Computed values

We ran r²SCAN on TiSn3S6Se2 [R-3m, rhombohedral] and found that its V/N is 23.8 Å³/atom.

We ran r²SCAN on a (100) slab of Y-Ni-In compound Y12Ni6In [Im-3, cubic] and found that its workfunction is 3.10 eV.